## Sr<sub>2</sub>Pd<sub>4</sub>BiSb (C2/c, monoclinic)
PET-OMat-S (machine-learned potential) results
volume of the conventional unit cell: 789.5 Å³
number of atoms in the cell: 32

## TaAgGe<sub>2</sub> (P4/nmm, tetragonal)
r2SCAN+SOC results
volume of the conventional unit cell (8 atoms): 133.9 Å³
volume per atom: 16.73 Å³

## AsOF (Cc, monoclinic)
rVV10 results
volume of the conventional unit cell (12 atoms): 196.2 Å³

## Ca<sub>11</sub>Au<sub>4</sub>In<sub>9</sub> (Cmmm, orthorhombic)
r2SCAN results
volume of the conventional unit cell (48 atoms): 1263 Å³

## C4Cl3CoO4Pb (R3)
PET-OMat-S+D3(BJ) (machine-learned potential) results
volume of the conventional unit cell (hexagonal axes): 810.8 Å³
number of formula units Z: 3

## BTe (P-3m1, trigonal)
PBEsol+D3(BJ) results
volume of the conventional unit cell (Z = 2): 77.26 Å³
volume per atom: 19.32 Å³

## CuIn2O4 (Fd-3m)
PET-OMat-S (machine-learned potential) results
volume of the conventional unit cell (Z = 8): 741.3 Å³

## Zr3SSe3Te2 (P3m1)
BEEF-vdW results
volume of the conventional unit cell: 260.1 Å³
number of formula units Z: 1
volume per atom: 28.90 Å³

## B1 TiC
LAK results
volume of the conventional unit cell: 83.06 Å³
number of formula units Z: 4

## HfTi<sub>2</sub>AlC<sub>4</sub> (Pmmm, orthorhombic)
PBEsol results
volume of the conventional unit cell: 83.99 Å³
number of atoms in the cell: 8
volume per atom: 10.50 Å³

## Y8Ge3BiTe4 (R-3m)
r2SCAN+rVV10 results
volume of the conventional unit cell (hexagonal axes): 1351 Å³
number of formula units Z: 3

## HgMoO<sub>4</sub> (I4<sub>1</sub>/a, tetragonal)
r2SCAN results
volume of the conventional unit cell (24 atoms): 311.8 Å³

## half-Heusler CePtBi
PET-OMat-S (machine-learned potential) results
volume of the conventional unit cell (12 atoms): 323.6 Å³

## In2GaAlP4 (Cm)
r2SCAN results
volume of the conventional unit cell (16 atoms): 366.6 Å³
volume per atom: 22.91 Å³

## Ba6AgN (R-3)
r2SCAN results
volume of the conventional unit cell (hexagonal axes): 1132 Å³
number of atoms in the cell: 24

## Ti2Cr (Cmcm)
HSE12 results
volume of the conventional unit cell: 180.8 Å³
number of atoms in the cell: 12
volume per atom: 15.07 Å³

## GaBAsN (Cm, monoclinic)
PBEsol results
volume of the conventional unit cell: 299.8 Å³
number of atoms in the cell: 24

## AgRu<sub>7</sub> (P4/mmm, tetragonal)
r2SCAN+SOC results
volume of the conventional unit cell (Z = 1): 112.3 Å³

## eitelite Na<sub>2</sub>MgC<sub>2</sub>O<sub>6</sub>
PBE results
volume of the conventional unit cell (hexagonal axes): 358.5 Å³
number of formula units Z: 3
volume per atom: 10.86 Å³

## KHIBr (P63mc)
PBEsol results
volume of the conventional unit cell (Z = 2): 322.0 Å³
volume per atom: 40.25 Å³

## ZrO(CO<sub>3</sub>) (P2<sub>1</sub>/m, monoclinic)
r2SCAN+rVV10 results
volume of the conventional unit cell (Z = 2): 143.5 Å³

## Cu<sub>3</sub>TaTe<sub>2</sub>Se<sub>2</sub> (F-43m, cubic)
r2SCAN+rVV10 results
volume of the conventional unit cell: 1542 Å³
number of formula units Z: 8
volume per atom: 24.09 Å³

## Hf3PbO8 (Immm)
r2SCAN results
volume of the conventional unit cell (24 atoms): 310.3 Å³

## Ti<sub>2</sub>IrGa<sub>3</sub> (R-3m, rhombohedral)
r2SCAN results
volume of the conventional unit cell (hexagonal axes, 18 atoms): 273.5 Å³

## LaSnO (P4/nmm, tetragonal)
PBEsol results
volume of the conventional unit cell: 135.9 Å³
number of formula units Z: 2

## VO2(B) (C2/m)
HSE06 results
volume of the conventional unit cell: 270.7 Å³
number of atoms in the cell: 24
volume per atom: 11.28 Å³

## V<sub>2</sub>N (I4<sub>1</sub>/amd, tetragonal)
PBEsol+SOC results
volume of the conventional unit cell (12 atoms): 125.1 Å³

## C<sub>2</sub>H<sub>6</sub>Br<sub>5</sub>SeTa (Cmc2<sub>1</sub>, orthorhombic)
rVV10 results
volume of the conventional unit cell (60 atoms): 1176 Å³

## TeO3 (P6322)
PBEsol results
volume of the conventional unit cell (Z = 2): 88.75 Å³

## Ba<sub>2</sub>ZrNbO<sub>6</sub> (P4/mmm, tetragonal)
SevenNet-l3i5 (machine-learned potential) results
volume of the conventional unit cell (10 atoms): 148.9 Å³
volume per atom: 14.89 Å³

## CdZn3Te4 (Pmm2)
PBEsol results
volume of the conventional unit cell: 235.2 Å³
number of formula units Z: 1
volume per atom: 29.40 Å³

## ZnAl<sub>2</sub>B<sub>2</sub>ON<sub>4</sub> (P2<sub>1</sub>, monoclinic)
r2SCAN results
volume of the conventional unit cell (80 atoms): 862.4 Å³
volume per atom: 10.78 Å³